DFT results

r2SCAN gives SnAlGa14 (P4/mmm) a per-atom electron population of the occupied Ga(4s) states of 1.3, a centroid of the occupied Ga 4s PDOS (E_F = 0) of -5.16 eV, a per-atom electron population of the occupied Ga(4p) states of 1.8, a centroid of the occupied Ga 4p PDOS (E_F = 0) of -4.45 eV, a per-atom electron population of the occupied Al(3p) states of 1.7 and a centroid of the occupied Al 3p PDOS (E_F = 0) of -4.51 eV.
PBEsol predicts that Zn5Pd (Cmmm) has a density of states within about 0.2 eV of the Fermi energy of 0.245 states/eV per atom.
r²SCAN+rVV10 predicts that Pm-3m HfIr3(100) on P-4m2 CdZnTe2(001) [zincblende (100)] (remark: this method failed a lab check: work of separation) has a work of separation of 2.53 J m⁻².
the study of doping limits (r²SCAN+rVV10, against HSE06's band edges) gives layered monoclinic GeSe2 a CBM energy minus n-type Fermi-level pinning energy of -0.10 eV and a p-type doping limit relative to the valence band maximum of 0.01 eV.